DFT results

Mo7Nb3 (C2/m) by r²SCAN → unit cell volume 325.0 Å³, number of formula units Z 2
GaNiLa (Pnma) by r²SCAN → unit cell volume 235.0 Å³, number of formula units Z 4
Sn3In2Pd3 (R-3m) by HSE → unit cell volume (hexagonal axes, 24 atoms) 493.8 Å³, volume per atom 20.57 Å³
Ni3Ta (Fm-3m) by EAM (force field) → unit cell volume 193.7 Å³, number of formula units Z 4
rock-salt lanthanum nitride by PET-MAD-S 1.6 (machine-learned potential) → unit cell volume (8 atoms) 143.4 Å³, volume per atom 17.92 Å³
Cu2AgCl4 (P-42m) by PET-MAD-S 1.6 (machine-learned potential) → unit cell volume 165.1 Å³, number of formula units Z 1, volume per atom 23.59 Å³
CuBa (Cmcm) by HSE (remark: doubtful: it relaxed to a cell whose proportions differ from the given one's by over 8%) → unit cell volume 290.2 Å³, number of formula units Z 4, volume per atom 36.27 Å³
Ag2PdSc3 (P4/mmm) by r²SCAN → unit cell volume 115.2 Å³, number of formula units Z 1, volume per atom 19.21 Å³